Crystal & Space group & Method & Cell volume [Å³] & Number of formula units Z \\
\hline
Ge2In2STe4 & P-3m1 & r2SCAN+rVV10 & 249.1 & 1 \\